Calculated properties

MgCdAgCu [F222] was studied in LDA (remark: doubtful: it includes the strain energy of another functional's geometry), where its energy of mixing ΔE_mix (reference states: MgAg2Cu and MgCd2Cu, both in space group I4/mmm) equals -21.54 meV per atom.